- cassiterite (tin(IV) oxide), sulfur substituting for oxygen (SO): r2SCAN with HSE06 band edges (remark: further charges may be stable) zero-phonon line (ZPL) for electron capture at q = +1 1.67 eV, reorganization energy for electron capture by the q = +1 defect 0.70 eV, mean phonon energy Eph for capture of an electron by the +1 charge state 57 meV, S (Huang–Rhys, lower bound) for e⁻ capture at q = +1 12.3, classical barrier for nonradiative electron capture in the +1 charge state 0.33 eV, luminescence band maximum for radiative capture of an electron by the defect with charge +1 0.97 eV
- Al6 As1 N2 P2 Sb1 in P1: PBEsol (remark: doubtful: it relaxed to a cell whose proportions differ from the given one's by over 8%) mean atomic volume 17.7 Å3/atom
- S2 Sb2 Se1 in Immm: PBEsol mean atomic volume 26.4 Å3/atom
- Al4 Fe3 Mn2 in P-3m1: r2SCAN crystallographic density Dx 5.44 g/cc, decomposition energy (negative if stable) 49 meV per atom, energy of cohesion 4.10 eV/atom, electronic density of states at the Fermi level N(EF) 0.50 per eV per atom
- Co1 Pt1 Zr2 in Amm2: r2SCAN unsigned on-site spin magnetic moment (Co, w/ SOC) 1.06 μ_B
- La2NiRhO6 in P21/c: r2SCAN+U magnetization M 0.00 μ_B/atom
- Mn5 Nb1 V4 in P4/mmm: r2SCAN (remark: metallic, and in good metals electrons carry most of the heat) Pugh's ratio B/G 1.32, longitudinal speed of sound 5.51 km s⁻¹, shear wave velocity 3.39 km s⁻¹, Debye velocity 3.74 km s⁻¹, Debye temperature θD 465 K, minimum lattice thermal conductivity κ_min 1.2 W/m·K
- Pt1 Se1 Sn1 in Pca2_1, interstitial hydrogen atom (H_i): r2SCAN with HSE06 band edges E(+/0) - E_VBM 0.64 eV, E_CBM - E(+/0) 0.00 eV
- CaPd2B in P6222: r2SCAN reflectance dip wavelength 490 nm, reflectance at the dip minimum 40 %
- monoclinic zirconium(IV) oxide, scandium-nitrogen pair (ScZr–NO): r2SCAN energy of the lowest-lying structure found with net charge -2 and pair distance 4.63 Å, referenced to the closest pair -0.17 eV, energy of the lowest-lying structure found with net charge -2 and pair distance 4.94 Å, referenced to the closest pair -0.18 eV
- Al1 B6 Ba7 O18 (10-11) surface in R-3, Ba-terminated, with 2 O beneath and, on the other side, B-terminated, with O beneath: r2SCAN surface energy averaged over both terminations 0.70 J/m², mean tensile surface stress τ (in-plane average) 0.4 N/m
- Se5 Te3 W4 in Cm: r2SCAN+D3(BJ) mean atomic volume 22.5 Å3/atom